Simulation summary

1. RhBiS in P2<sub>1</sub>3, cubic, As<sub>S</sub> center: DFT-HSE06 transition level above valence band (0/-1) 0.00 eV, transition level below conduction band (0/-1) 0.94 eV
2. monoclinic HfO<sub>2</sub>, In<sub>Hf</sub>–La<sub>Hf</sub> center: DFT-HSE06 (remark: the host may rearrange around In_Hf–La_Hf(0)) transition level above valence band (0/-2) 1.32 eV, transition level below conduction band (0/-2) 4.37 eV
3. Sc<sub>2</sub>TeS<sub>2</sub> in Immm, orthorhombic, F<sub>Te</sub> center: r2SCAN+rVV10 with HSE06 band edges (remark: further charges may be stable) transition level above valence band (+1/0) 1.50 eV, transition level below conduction band (+1/0) 0.03 eV
4. Ge<sub>33.33</sub>O<sub>66.67</sub> glass, Ni<sub>Ge</sub> center, site average: DFT-r2SCAN (remark: the same calculation in HSE06 failed its lab check; a learned potential made the glass) transition level above valence band (+1/0) 0.16 eV, transition level above valence band (0/-1) 1.61 eV, transition level above valence band (-1/-2) 3.83 eV, transition level above valence band (+1/-1) 0.88 eV
5. Zn<sub>4</sub>Cu<sub>2</sub>Sr<sub>9</sub>O<sub>14</sub> in C2/m, monoclinic, Mg<sub>Cu</sub> center: r2SCAN with HSE06 band edges (remark: further charges may be stable) transition level above valence band (+1/-1) 3.51 eV, transition level below conduction band (+1/-1) 0.12 eV
6. GaNdBaO<sub>4</sub> in P2<sub>1</sub>2<sub>1</sub>2<sub>1</sub>, orthorhombic, substitutional vanadium on the Ga site: r2SCAN with HSE06 band edges (remark: 4f levels left out) transition level above valence band (+2/+1) 2.76 eV, transition level below conduction band (+2/+1) 2.71 eV, transition level above valence band (+1/0) 3.65 eV, transition level below conduction band (+1/0) 1.83 eV, transition level above valence band (0/-2) 4.53 eV, transition level below conduction band (0/-2) 0.95 eV
7. PrNaO<sub>2</sub> in I4<sub>1</sub>/amd, tetragonal, H<sub>i</sub> center: DD-RSH-CAM (remark: 4f levels left out) transition level above valence band (+1/-1) 4.91 eV, transition level below conduction band (+1/-1) 1.40 eV
8. SnZrS<sub>3</sub> in Pnma, orthorhombic, S<sub>Sn</sub> center: DFT-HSE06 (remark: further charges may be stable) transition level above valence band (+2/0) 0.42 eV, transition level below conduction band (+2/0) 1.11 eV
9. MgBa<sub>3</sub>Sb<sub>2</sub>O<sub>9</sub> in P6<sub>3</sub>/mmc, hexagonal, Sb<sub>Mg</sub> center: DFT-HSE06 transition level above valence band (+3/+1) 2.62 eV, transition level below conduction band (+3/+1) 2.19 eV
10. CdCu<sub>2</sub>GeTe<sub>2</sub>S<sub>2</sub> in C2, monoclinic, F<sub>S</sub> center: DFT-HSE06 transition level above valence band (+1/-1) 0.73 eV, transition level below conduction band (+1/-1) 0.32 eV
11. LiH in Fm-3m, Ca on Li's site: r2SCAN with HSE06 band edges (remark: further charges may be stable) transition level above valence band (+1/0) 3.88 eV, transition level below conduction band (+1/0) 0.09 eV
12. α-Al2O3 in R-3c, Ca on Al's site: DFT-r2SCAN transition level above valence band (+2/+1) -0.27 eV, transition level above valence band (+1/0) 0.08 eV, transition level above valence band (0/-1) 0.43 eV
13. Ca5SeS4 in C2/m, F on Se's site: r2SCAN with HSE06 band edges transition level above valence band (+1/0) 3.18 eV, transition level below conduction band (+1/0) 0.05 eV
14. HgBeTe2 in I-42d, hydrogen interstitial (H_i): r2SCAN+rVV10 with HSE06 band edges transition level above valence band (+1/-1) 0.91 eV, transition level below conduction band (+1/-1) 1.00 eV
15. rocksalt CaSe in Fm-3m, cubic, Se<sub>i</sub> center: DFT-HSE06 transition level above valence band (+1/0) 0.26 eV, transition level below conduction band (+1/0) 2.70 eV
16. zincblende CdTe in F-43m, cubic, As<sub>Te</sub> center: DFT-HSE06 (remark: the host may rearrange around As_Te(+1)) transition level above valence band (+1/-1) 0.19 eV, transition level below conduction band (+1/-1) 1.32 eV
17. GaInZn<sub>3</sub>O<sub>6</sub> in R3m, rhombohedral, Sn<sub>In</sub> center: DFT-HSE06 transition level above valence band (+1/0) 2.77 eV, transition level below conduction band (+1/0) 0.03 eV
18. β-Si3N4 in P63/m, S on N's site, site 2c at 1/3 2/3 0.25: DD-RSH-CAM transition level above valence band (+1/-1) 4.70 eV, transition level below conduction band (+1/-1) 2.22 eV
19. PbB4O7 in Pmn21, interstitial O: r2SCAN with HSE06 band edges transition level above valence band (+2/+1) 0.43 eV, transition level below conduction band (+2/+1) 5.20 eV, transition level above valence band (+1/0) 0.87 eV, transition level below conduction band (+1/0) 4.76 eV, transition level above valence band (0/-2) 3.07 eV, transition level below conduction band (0/-2) 2.56 eV
20. AlGaSr<sub>2</sub>Se<sub>5</sub> in Cmc2<sub>1</sub>, orthorhombic, Mg<sub>Ga</sub> center: r2SCAN+rVV10 with HSE06 band edges (remark: further charges may be stable) transition level above valence band (0/-1) 0.40 eV, transition level below conduction band (0/-1) 1.87 eV
21. Al2GeSe in I-42d, Se on Al's site: r2SCAN with HSE06 band edges (remark: further charges may be stable) transition level above valence band (0/-1) 0.85 eV, transition level below conduction band (0/-1) 0.96 eV
22. CdHgTeSe in R3m, rhombohedral, Li<sub>Hg</sub> center: DFT-HSE06 transition level above valence band (0/-1) 0.03 eV, transition level below conduction band (0/-1) 0.38 eV
23. BaAuSF in Cmme, interstitial H: r2SCAN with HSE06 band edges transition level above valence band (+1/0) 1.36 eV, transition level below conduction band (+1/0) 0.99 eV, transition level above valence band (0/-1) 1.40 eV, transition level below conduction band (0/-1) 0.96 eV
24. AlMg<sub>2</sub>CuSe<sub>4</sub> in I-42m, tetragonal, V<sub>Al</sub> center: DFT-HSE06 transition level above valence band (-2/-3) 1.93 eV, transition level below conduction band (-2/-3) 0.79 eV
25. Al<sub>2</sub>Ag<sub>2</sub>TeSe<sub>3</sub> in C2, monoclinic, V<sub>Te</sub> center: r2SCAN+rVV10 with HSE06 band edges transition level above valence band (+2/0) 0.58 eV, transition level below conduction band (+2/0) 1.61 eV, transition level above valence band (0/-1) 1.53 eV, transition level below conduction band (0/-1) 0.67 eV, transition level above valence band (-1/-2) 2.06 eV, transition level below conduction band (-1/-2) 0.14 eV
26. 1T-HfS<sub>2</sub>, P<sub>S</sub> center: DFT-HSE06 transition level above valence band (0/-1) 0.60 eV, transition level below conduction band (0/-1) 1.28 eV
27. ZnLa<sub>2</sub>BaS<sub>5</sub> in I4/mcm, tetragonal, La<sub>Zn</sub> center: DFT-HSE06 transition level above valence band (+1/0) 2.32 eV, transition level below conduction band (+1/0) 0.02 eV
28. Tl<sub>2</sub>I<sub>3</sub>O<sub>9</sub> in P-1, triclinic, F<sub>O</sub> center, 2i site at (0.32, 0.84, 0.33): DFT-HSE06 (remark: further charges may be stable) transition level above valence band (+1/-1) 2.26 eV, transition level below conduction band (+1/-1) 0.70 eV
29. WSc<sub>2</sub>O<sub>6</sub> in P4<sub>2</sub>/mnm, tetragonal, V<sub>O</sub> center, Wyckoff 4f, x = 0.29, y = 0.29, z = 0: DFT-HSE06 (remark: further charges may be stable) transition level above valence band (+2/+1) 3.25 eV, transition level below conduction band (+2/+1) 0.68 eV
30. tetragonal MoMgSr<sub>2</sub>O<sub>6</sub>, V<sub>Mo</sub> center: r2SCAN with HSE06 band edges (remark: further charges may be stable) transition level above valence band (-2/-6) 2.62 eV, transition level below conduction band (-2/-6) 0.93 eV
31. Rh<sub>2</sub>ZnSe<sub>4</sub> in Fd-3m, cubic, Rh<sub>i</sub> center: r2SCAN with HSE06 band edges (remark: further charges may be stable) transition level above valence band (+1/0) 0.87 eV, transition level below conduction band (+1/0) 0.46 eV
32. C<sub>9</sub>H<sub>5</sub>N<sub>3</sub> in P2<sub>1</sub>/c, monoclinic, V<sub>N</sub> center, reduced coordinates (0.38, 0.04, 0.66), position 4e: DD-RSH-CAM transition level above valence band (+1/0) 0.33 eV, transition level below conduction band (+1/0) 4.11 eV, transition level above valence band (0/-1) 2.95 eV, transition level below conduction band (0/-1) 1.49 eV